Calculated properties

crystal; symmetry; method; mean Sc–neighbor distance (3 nearest neighbors) [Å]
LaSc3H4I8; Imm2; HSE06+D3; 2.211